DFT results

compound	symmetry	method	shortest contact between layers [Å]
Zr3TiTe20	Amm2, No. 38	r2SCAN+rVV10	4.17